Calculated properties

Within r²SCAN+U, alpha-manganese(II,III) oxide is found to have a (s11 + s12) at T = 0 K of 4.54 1/TPa, an elastic compliance constant s13 at T = 0 K of -2.87 1/TPa and an elastic compliance constant s33 at T = 0 K of 9.77 1/TPa.
CoRh2Pd (I-4m2) was studied in DFT-LDA, where its density of states within about 0.2 eV of the Fermi energy equals 1.776 states/eV per atom, its avg. Fermi velocity vF equals 2.428 10⁵ m/s, its spin polarisation near the Fermi level equals -11.66 % and its largest single-site spin moment (m_max) equals 1.811 μB.
orthorhombic calcium trisulfide (Aea2, no. 41) was studied in PET-OMAD-S (machine-learned potential), where its minimum optical phonon frequency ω_min at the Γ point (imaginary modes negative) equals -41.26 1/cm.
Within DFT (r2SCAN), tetragonal CCoY (P4/mmm, no. 123) is found to have a width of the hyperbolic frequency range of 0.00 eV and an average interband ε₂ between 800 and 2500 nm of 22.
Within DFT (r2SCAN), tetragonal Ga₂LaNiRh (P4/nmm, no. 129) is found to have a Re εr at 633 nm wavelength of -1.6 and an imaginary part of the dielectric constant at a wavelength of 633 nm of 20.
monoclinic HfLa₂MgO₆ (P2₁/c, no. 14) was studied in DFT (r2SCAN), where its mean atomic volume equals 13 Å3/atom.
the (131) monoclinic SSc₆Se₅ surface (C2/m, no. 12) was studied in DFT (r2SCAN), where its E_vac − EF equals 2.9 eV.
monoclinic Au₂In₄La₃ (C2/m, no. 12) was studied in DFT (r2SCAN), where its worst-axis ρ0λ equals 41.2 ×10⁻¹⁶ Ω m².